Calculated properties

Calculations on Pb$_2$AlTaO$_6$ (Fm$\bar{3}$m, #225) with DFT-r2SCAN (remark: doubtful: two programs disagree under PBEsol) yield an optical constant n at 193 nm of 2.213. Calculations on BaAl$_2$ZrO$_6$ (R$\bar{3}$, #148) with DFT-PBEsol yield an optical constant n at 193 nm of 2.105, a k (193 nm) of 0.550, a long-wavelength refractive index n$_∞$ averaged over polarisation directions of 1.842 and a birefringence (n$_e$ − n$_o$) of -0.093.